Calculated properties

Within r2SCAN+rVV10, Cs2Ag2PaTe4 (C222) is found to have a unit cell volume (18 atoms) of 687.2 Å³.
Ni2SSe (P-6m2) was studied in GGA-PBE, where its unit cell volume equals 57.88 Å³, its number of formula units Z equals 1 and its volume per atom equals 14.47 Å³.